Within r2SCAN+rVV10, tetragonal TaRb₂FrTe₄ (#121) is found to have a density of states effective mass for electrons of 1.0 m_e, a 300 K effective density of conduction-band states N_C of 2.5e+19 cm⁻³, an energy difference between the first and second conduction bands of 0.00 eV, a m_h of 1.1 m_e, a m_h* (DOS) of 0.97 m_e and an effective valence band density of states (300 K) of 2.4e+19 cm⁻³. Within r²SCAN, rhombohedral Ga₂Zn₂O₅ (#160) (temperature: 600 K) is found to have a third- to second-order force ratio F_3/F_2 in percent at classical thermal displacements of 23, a four-phonon share of heat-carrying phonon scattering in per cent of 14 and a coherences' conductivity κ_C as a percentage of total lattice thermal conductivity of 12. Within r2SCAN+rVV10, triclinic SbBO₃ (#2) is found to have a Bader partial charge averaged over Sb sites of 2.04 e, a Bader partial charge averaged over B sites of 2.42 e and a Bader partial charge averaged over O sites of -1.49 e. Within GFN1-xTB (tight binding), Ga2AlP2As (P-3m1) is found to have a lowest zone-centre optic mode frequency (negative when imaginary) of 67.48 1/cm. glassy germanium-antimony-tellurium (40 at.% Ge, 22 at.% Sb and 38 at.% Te) was studied in r2SCAN with HSE06's shift (remark: a learned potential made the glass; this method failed a lab check: Tauc gap, between like materials), where its computed optical band gap (Tauc) equals 0.347 eV. Within r2SCAN+U, MnIn2SnO6 (R3) is found to have an electron effective mass m* of 0.24 m_e. tetragonal Ga₂Te₅ (#87) was studied in r2SCAN with spin–orbit coupling (remark: The undoped crystal's own electrons and holes change the coefficient by 10 μV/K or more up to 10¹⁸ per cm³ at 900 K, and the second set's often at heavier doping and lower temperature too. Those values hang on the gap, and on giving electrons and holes the same relaxation time. r2SCAN usually makes a gap too narrow. HSE06 gives these bands a gap of 1.44 eV), where its intrinsic Seebeck coefficient at 600 K with DOS scattering equals -853 uV/K and its intrinsic Seebeck coefficient at 900 K with DOS scattering equals -532 uV/K. tetragonal ZnCdSi₂P₄ (#82) was studied in r²SCAN, where its dimensionless Fröhlich coupling strength for electrons equals 0.223, its stabilisation energy of the electron polaron equals 10 meV, its effective mass of the electron polaron equals 0.45 m_e, its Fröhlich coupling constant α for holes equals 0.240, its binding energy E_pol of a hole polaron equals 11 meV and its effective LO phonon energy ħω_LO equals 46 meV.